DFT results

| Compound | Space group | Case | Theory | Remark | ε(0) |
|---|---|---|---|---|---|
| ordered Sn$_{0.5}$GeSi$_{1.5}$N$_4$ | Pm, no. 6 | (010) in-plane biaxial strain of +2.4%, no out-of-plane cell relaxation | GGA-PBE | - | 10.4 |
| hexagonal perovskite cesium magnesium chloride | - | - | r²SCAN | - | 7.1 |
| Cu2AlGaS4 | I-4 | -3% biaxial strain in the (001) plane | GGA-PBE | doubtful | 9.9 |
| Y2GeO5 | C2/c | - | r²SCAN | - | 11.6 |